tetragonal Mg₃SnS₄ (space group P4/mmm, tetragonal)
functional: HSE06
lowest optical phonon frequency at Γ (imaginary shown as negative): 69.01 cm-1

tetragonal HfCo₂Ga₅ (space group I4/mmm, tetragonal)
functional: MACE-MPA-0 (machine-learned potential)
lowest optical phonon frequency at Γ (imaginary shown as negative): 80.84 cm-1

tetragonal PtNi₄Al₅ (space group P4/mmm, tetragonal)
functional: PET-OMat-S (machine-learned potential)
lowest optical phonon frequency at Γ (imaginary shown as negative): 62.15 cm-1

CsAgH2I4 (space group I422)
functional: r2SCAN
lowest optical phonon frequency at Γ (imaginary shown as negative): -67.72 cm-1
orientationally averaged electronic relative permittivity ε_r,∞: 4.348
direction-averaged n(0): 2.085

Ba2NiZn (space group R3m)
functional: PET-OMat-S (machine-learned potential)
lowest optical phonon frequency at Γ (imaginary shown as negative): 43.63 cm-1

tetragonal CsCuSi₂ (space group P4₂/mmc, tetragonal)
functional: PBEsol
remark: doubtful: the pseudopotential, basis or grid may have caused an error
lowest optical phonon frequency at Γ (imaginary shown as negative): -166.0 cm-1

tetragonal Ag₂ZnPbS₄ (space group I4̄, tetragonal)
functional: r2SCAN
lowest optical phonon frequency at Γ (imaginary shown as negative): 30.82 cm-1
directionally averaged lattice thermal conductivity κ_L at 300 K: 1.066 W m-1 K-1
lattice contribution to the thermal conductivity normal to the c axis at 300 K: 1.107 W m-1 K-1
c-axis component of the lattice thermal conductivity tensor at 300 K: 0.983 W m-1 K-1
κ_l,avg (300 K, no isotope scattering): 1.069 W m-1 K-1

tetragonal In₃Ir₂Ag (space group P4/mmm, tetragonal), at the lattice parameters of Cd₃Ir₂Ag
functional: PBEsol
lowest optical phonon frequency at Γ (imaginary shown as negative): 66.51 cm-1

double perovskite LiLa₂NbO₆, biaxially strained by +0.5% in the (001) plane
functional: r2SCAN
lowest optical phonon frequency at Γ (imaginary shown as negative): 66.23 cm-1
orientationally averaged electronic relative permittivity ε_r,∞: 4.577
direction-averaged n(0): 2.139

KN3 (space group P4/mmm)
functional: PBEsol
lowest optical phonon frequency at Γ (imaginary shown as negative): 86.60 cm-1
orientationally averaged electronic relative permittivity ε_r,∞: 2.488
direction-averaged n(0): 1.577
double refraction (n_e − n_o): 0.423
experiment: KN3 (I4/mcm): electronic permittivity 2.3, size of the birefringence 0.14 (at 589 nm, approximate value)

rhombohedral BaVF₆ (space group R3̄m, rhombohedral)
functional: revPBE0
lowest optical phonon frequency at Γ (imaginary shown as negative): -673.2 cm-1

epsilon-Ag₃Sn (space group Pmmn, orthorhombic), biaxially strained by +1% in the (001) plane
functional: MACE-MPA-0 (machine-learned potential)
lowest optical phonon frequency at Γ (imaginary shown as negative): 49.44 cm-1

Sc2CuAgSe4 (space group Cm)
functional: r2SCAN
lowest optical phonon frequency at Γ (imaginary shown as negative): 52.73 cm-1

rhombohedral GaBPAs (space group R3m, rhombohedral), (0001)-plane biaxial strain: +2.4%, cell clamped out of plane
functional: r2SCAN
lowest optical phonon frequency at Γ (imaginary shown as negative): 113.5 cm-1

CaCo2B2N (space group I4/mmm)
functional: PET-OMat-S (machine-learned potential)
lowest optical phonon frequency at Γ (imaginary shown as negative): 173.8 cm-1

rhombohedral MgZnIn₄O₈ (space group R3m, rhombohedral)
functional: PBEsol
lowest optical phonon frequency at Γ (imaginary shown as negative): 89.16 cm-1

tetragonal Al₃BN₂P₂ (space group P4̄m2, tetragonal), biaxially strained by +0.8% in the (001) plane
functional: LDA
lowest optical phonon frequency at Γ (imaginary shown as negative): 172.4 cm-1

tetragonal CaMg₂Hg₂ (space group I4/mmm, tetragonal), at the lattice parameters of CaMg₂Au₂
functional: r2SCAN
lowest optical phonon frequency at Γ (imaginary shown as negative): 59.35 cm-1

SnSi5 (space group I-4m2)
functional: GFN1-xTB (tight binding)
lowest optical phonon frequency at Γ (imaginary shown as negative): 67.62 cm-1

tetragonal BaMgAsBr (space group P4/nmm, tetragonal), (110)-plane biaxial strain: +2%, cell clamped out of plane
functional: r2SCAN
lowest optical phonon frequency at Γ (imaginary shown as negative): 31.21 cm-1
orientationally averaged electronic relative permittivity ε_r,∞: 6.194
direction-averaged n(0): 2.489

monoclinic Ti₂TaMoNb₂C₆ (space group C2, monoclinic), biaxially strained by -0.5% in the (001) plane
functional: r2SCAN
lowest optical phonon frequency at Γ (imaginary shown as negative): 81.47 cm-1

rhombohedral silver indium telluride (space group R3m, rhombohedral)
functional: r2SCAN
lowest optical phonon frequency at Γ (imaginary shown as negative): 25.99 cm-1

trigonal Mg₂Be₄S₃Se₃ (space group P3m1, trigonal)
functional: PET-MAD-S 1.6 (machine-learned potential)
lowest optical phonon frequency at Γ (imaginary shown as negative): 40.72 cm-1

tetragonal CaMgZn₂In (space group I4̄m2, tetragonal), at the lattice parameters of CaMgZn₂Al
functional: HSE06
lowest optical phonon frequency at Γ (imaginary shown as negative): 98.43 cm-1

trigonal Zn₂STe (space group P3m1, trigonal), uniaxial strain ∥ [112̄0]: +3%
functional: Stillinger-Weber (force field)
lowest optical phonon frequency at Γ (imaginary shown as negative): 49.41 cm-1

rhombohedral Pd₂CuSn₄ (space group R3̄m, rhombohedral)
functional: HSE06
lowest optical phonon frequency at Γ (imaginary shown as negative): 51.40 cm-1

MgCd2Hg2S5 (space group R3m)
functional: r2SCAN
lowest optical phonon frequency at Γ (imaginary shown as negative): 19.41 cm-1

cubic Rh₃In (space group Pm3̄m, cubic)
functional: vdW-DF
lowest optical phonon frequency at Γ (imaginary shown as negative): 109.2 cm-1

CdZn4SeTe4 (space group R3m)
functional: Stillinger-Weber (force field)
lowest optical phonon frequency at Γ (imaginary shown as negative): 34.68 cm-1

trigonal Hg₃Zn₅S₅Se₃ (space group P3m1, trigonal), biaxially strained by +1.2% in the (0001) plane
functional: r2SCAN
lowest optical phonon frequency at Γ (imaginary shown as negative): 11.95 cm-1

MgCdS2 (space group P3m1)
functional: r2SCAN
lowest optical phonon frequency at Γ (imaginary shown as negative): 64.42 cm-1

tetragonal AuAlSe₂ (space group P4₂/m, tetragonal)
functional: PBEsol
lowest optical phonon frequency at Γ (imaginary shown as negative): 40.79 cm-1
orientationally averaged electronic relative permittivity ε_r,∞: 5.918
mean linear thermal expansivity at 300 K: -0.117 ppm/K
α_⊥c(300 K): -1.811 ppm/K
linear thermal expansion coefficient parallel to the c axis at 300 K: 3.271 ppm/K
Grüneisen coefficient at a temperature of 300 K: -0.003